Computed values

| crystal | symmetry | method | result |
|---|---|---|---|
| Ta3CN | R3m | r2SCAN meta-GGA | B0 299 GPa |
| orthorhombic ScCoGe3 | Cmmm | r2SCAN meta-GGA | R(450 nm) 48 %; R(550 nm) 51 %; R(633 nm) 49 %; R(650 nm) 49 % |